Simulation summary

1. ScMnSb (space group P-62m): DFT-r2SCAN unit cell volume 181.0 Å³, number of formula units Z 3
2. Sb₄O₄SeS (space group Pm): r2SCAN+D3(BJ) cell volume V 220.7 Å³, number of atoms in the cell 10
3. RuPd3 (space group Pm-3m): LAK volume of the conventional unit cell 62.66 Å³, number of atoms in the cell 4
4. Cd3ZnS4 (space group P-4m2): DFT-PBE volume of the unit cell 196.0 Å³, number of formula units Z 1, volume per atom 24.50 Å³
5. CdZn3Se4 (space group P3m1): PET-MAD-S 1.6 (machine-learned potential) cell volume 193.5 Å³, number of formula units Z 1
6. Sb₅Se₈ (space group F-43m): DFT-r2SCAN conventional cell volume 1656 Å³, number of atoms in the cell 52
7. HfTeSe (space group C2/m): r2SCAN+D3(BJ) volume of the unit cell 339.5 Å³, number of formula units Z 4
8. ScAuSe2 (space group P-3m1): MACE-MPA-0+D3(BJ) (machine-learned potential) cell volume V 84.63 Å³, number of atoms in the cell 4, volume per atom 21.16 Å³
9. PbRu₃O₈ (space group Cmmm): DFT-PBEsol cell volume V (Z = 2) 277.1 Å³
10. RbTlO (space group P4/nmm): SevenNet-l3i5+D3(BJ) (machine-learned potential) unit-cell volume 191.4 Å³, number of formula units Z 2, volume per atom 31.90 Å³
11. Ta₂S₅ (space group C2/c): DFT-r2SCAN unit-cell volume (28 atoms) 612.2 Å³, volume per atom 21.86 Å³
12. Sc₂GaBN₄ (space group Imm2): DFT-PBEsol cell volume V (Z = 4) 323.6 Å³
13. Ga3AgSn (space group R3m): DFT-PBEsol volume of the conventional unit cell (hexagonal axes, 15 atoms) 290.7 Å³, volume per atom 19.38 Å³
14. BaSr₂Ca₂Mg (space group I-4m2): DFT-HSE06 unit-cell volume (24 atoms) 1146 Å³
15. InAl2Sb2As (space group P3m1): DFT (LDA) conventional cell volume 168.1 Å³, number of formula units Z 1
16. Pt₆ZnSb (space group P4/mmm): DFT-r2SCAN unit-cell volume (Z = 1) 125.1 Å³, volume per atom 15.64 Å³
17. Ca₂LaBiO₆ (space group C2/m): DFT-PBEsol volume of the conventional unit cell (Z = 2) 300.5 Å³
18. BaCaMg₂P₂H₂ (space group Imma): DFT-r2SCAN conventional cell volume 635.4 Å³, number of formula units Z 4
19. YScZn (space group P4/nmm): DFT-r2SCAN cell volume (Z = 2) 140.8 Å³
20. Zr2CN (space group R-3m): DFT-r2SCAN volume of the unit cell (hexagonal axes) 151.1 Å³, number of atoms in the cell 12, volume per atom 12.59 Å³
21. H₄NiO₂F₂ (space group C2/m): rev-vdW-DF2 conventional cell volume (18 atoms) 145.3 Å³, volume per atom 8.070 Å³
22. LuScN₂ (space group C2/m): DFT-PBE volume of the unit cell (Z = 4) 200.0 Å³
23. CsCuF₄ (space group I4/mcm): DFT-r2SCAN conventional cell volume (24 atoms) 471.8 Å³, volume per atom 19.66 Å³
24. C2H3AgClN (space group P21/m): r2SCAN+D3(BJ) volume of the unit cell 211.2 Å³, number of atoms in the cell 16
25. Ag₂HgSiSTe₃ (space group Cm): PBEsol+D3(BJ) unit cell volume (16 atoms) 425.8 Å³
26. PdTi2S4 (space group C2/m): DFT-r2SCAN unit cell volume (Z = 2) 244.3 Å³
27. Ti₄CrMoNi₂ (space group P4/mmm): DFT-PBEsol unit cell volume 109.9 Å³, number of formula units Z 1
28. Rb₂LiAsS₄ (space group Fddd): r2SCAN+rVV10 unit cell volume 1784 Å³, number of atoms in the cell 64
29. Al₆PAs₅ (space group C222): PET-MAD-S 1.6 (machine-learned potential) volume of the conventional unit cell 540.4 Å³, number of formula units Z 2, volume per atom 22.52 Å³
30. K2AgAuCl5F (space group Fmm2): DFT-r2SCAN volume of the unit cell (40 atoms) 1038 Å³, volume per atom 25.95 Å³
31. GeSi₂O₆ (space group C222): SevenNet-l3i5+D3(BJ) (machine-learned potential) volume of the conventional unit cell (Z = 2) 264.2 Å³, volume per atom 14.68 Å³
32. KF (space group Fm-3m): DFT-PBE unit-cell volume 159.1 Å³, number of atoms in the cell 8